We ran PET-MAD-S 1.6+D3(BJ) (machine-learned potential) on Fr2KLaI6 (space group No. 225) and found that its cell volume (Z = 4) is 2154 Å³.

When Zr3SiO8 (space group No. 166) is calculated with LDA, the cell volume (hexagonal axes, Z = 3) is 362.6 Å³ and the volume per atom is 10.07 Å³.